P3SSc4 [Cmmm], under biaxial strain of -1.6% in the (100) plane
functional: r²SCAN
largest Sc–ligand distance in the first coordination shell: 2.668 angstrom
lattice strain perpendicular to the (100) planes: 0.941 %